Computed values

r2SCAN+rVV10 predicts that CH6N5NaO3 (space group C2/c) has a mean Bader charge (Na) of 0.89 e, a mean Bader charge (C) of 1.56 e, a mean Bader charge (O) of -1.08 e, a mean Bader charge (N) of -0.52 e and a mean Bader charge (H) of 0.57 e.